r2SCAN+D4 run on CeB4 (No. 127) finished: net magnetic moment μ = 0.03 μB per atom
rVV10 run on Sb2S3 (No. 14), 2D form, 1 ML (remark: doubtful: it relaxed to a cell whose proportions differ from the given one's by over 8%) finished: cleavage energy E_cl = 0.41 J m⁻²
r2SCAN run on Ti3NiIr2In2Al (No. 38) finished: C44 = 69.9 GPa, C55 = 97.7 GPa, C66 = 87.9 GPa
r2SCAN+rVV10 run on BaPdBi (No. 194) finished: N(E_F) including spin-orbit coupling = 0.91 per eV per atom